crystal	symmetry	theory	E_hull [meV/atom]	cohesive energy (E_coh) [eV atom⁻¹]	mass density [g/cm³]	formation energy E_f calculated with spin–orbit coupling (SOC) [eV atom⁻¹]
Ba2 N2 O2 U1	I4/mmm, No. 139	r2SCAN	0.0	5.88	7.52	-2.370